Computed values

Crystal & Symmetry & Theory & Result \\
\hline
orthorhombic K2AuBi & Cmcm & r²SCAN+rVV10 & average atomic basin volume of potassium from Bader analysis 24.1 Å³; average atomic basin volume of gold from Bader analysis 37.7 Å³; average atomic basin volume of bismuth from Bader analysis 51.0 Å³ \\
orthorhombic V5Ru3 & Cmmm & DFT (r2SCAN) & average atomic basin volume of vanadium from Bader analysis 10.2 Å³; average atomic basin volume of ruthenium from Bader analysis 18.3 Å³ \\
monoclinic BaMn3O6 & C2/m & r²SCAN+U & average atomic basin volume of barium from Bader analysis 21.5 Å³; average atomic basin volume of manganese from Bader analysis 7.5 Å³; average atomic basin volume of oxygen from Bader analysis 12.2 Å³ \\
Mg8Sn2Bi & C2/m & DFT (r2SCAN) & average atomic basin volume of magnesium from Bader analysis 12.0 Å³; average atomic basin volume of tin from Bader analysis 55.1 Å³; average atomic basin volume of bismuth from Bader analysis 54.6 Å³ \\
triclinic C13H12CrO5 & P-1 & r²SCAN+rVV10 & average atomic basin volume of chromium from Bader analysis 8.9 Å³; average atomic basin volume of hydrogen from Bader analysis 6.3 Å³; average atomic basin volume of carbon from Bader analysis 9.4 Å³; average atomic basin volume of oxygen from Bader analysis 17.0 Å³ \\
hexagonal Y6MnBi2 & P-62m & r²SCAN+rVV10 & average atomic basin volume of yttrium from Bader analysis 21.3 Å³; average atomic basin volume of manganese from Bader analysis 41.0 Å³; average atomic basin volume of bismuth from Bader analysis 45.4 Å³ \\
rhombohedral C3H9AlO9 & R-3 & r²SCAN+rVV10 & average atomic basin volume of aluminum from Bader analysis 3.1 Å³; average atomic basin volume of hydrogen from Bader analysis 3.0 Å³; average atomic basin volume of carbon from Bader analysis 6.4 Å³; average atomic basin volume of oxygen from Bader analysis 16.6 Å³ \\
CsV2Br8 & P-1 & r²SCAN+U+rVV10 & average atomic basin volume of cesium from Bader analysis 39.0 Å³; average atomic basin volume of vanadium from Bader analysis 11.3 Å³; average atomic basin volume of bromine from Bader analysis 38.7 Å³ \\
Cs4Au6Se5 & P31m & r²SCAN+rVV10 & average atomic basin volume of cesium from Bader analysis 37.7 Å³; average atomic basin volume of gold from Bader analysis 31.9 Å³; average atomic basin volume of selenium from Bader analysis 32.1 Å³ \\
trigonal CsK2F3 & P-3m1 & DFT (r2SCAN) & average atomic basin volume of cesium from Bader analysis 33.2 Å³; average atomic basin volume of potassium from Bader analysis 20.1 Å³; average atomic basin volume of fluorine from Bader analysis 18.3 Å³ \\
NaCeTiO4 & P4/nmm & r²SCAN+U & average atomic basin volume of sodium from Bader analysis 9.1 Å³; average atomic basin volume of cerium from Bader analysis 16.9 Å³; average atomic basin volume of titanium from Bader analysis 7.1 Å³; average atomic basin volume of oxygen from Bader analysis 14.7 Å³ \\
monoclinic C8H16MnN6O8 & P21/c & r²SCAN+rVV10 & average atomic basin volume of manganese from Bader analysis 10.0 Å³; average atomic basin volume of carbon from Bader analysis 8.8 Å³; average atomic basin volume of oxygen from Bader analysis 17.8 Å³; average atomic basin volume of nitrogen from Bader analysis 19.4 Å³; average atomic basin volume of hydrogen from Bader analysis 2.0 Å³ \\